Compound; Space group; Theory; Result
NbVC; No. 129; optB86b-vdW; "unit cell volume 73.43 Å³; number of atoms in the cell 6; volume per atom 12.24 Å³"
Ru6Pt; No. 12; DFT (PBEsol); "cell volume V (14 atoms) 190.2 Å³; volume per atom 13.58 Å³"
RuGe; No. 221; TM; "volume of the unit cell 27.05 Å³; number of formula units Z 1; volume per atom 13.52 Å³"
HfIr2Zn; No. 225; DFT-LDA; conventional cell volume (16 atoms) 236.8 Å³
Mg2MoN3; No. 12; r2SCAN meta-GGA; unit cell volume (24 atoms) 241.9 Å³
Y4GaN5; No. 166; r2SCAN meta-GGA; "unit cell volume (hexagonal axes) 456.9 Å³; number of atoms in the cell 30"
Ba7CaTi20O36; No. 1; r2SCAN+U; "unit cell volume (64 atoms) 793.0 Å³; volume per atom 12.39 Å³"
Zr2NbMo5; C2/m; r2SCAN+SOC; "unit-cell volume 274.5 Å³; number of atoms in the cell 16"
PtMoO4; No. 15; r2SCAN meta-GGA; "unit-cell volume 385.7 Å³; number of formula units Z 4"
TiAl3O6; R3; MACE-MPA-0 (machine-learned potential); cell volume (hexagonal axes, Z = 3) 275.1 Å³
TiRuNiAl; No. 99; PET-OMAD-S (machine-learned potential); "unit cell volume 52.43 Å³; number of formula units Z 1; volume per atom 13.11 Å³"
Cd3Se2Te; No. 156; PET-MAD-S 1.6 (machine-learned potential); unit cell volume (Z = 1) 185.5 Å³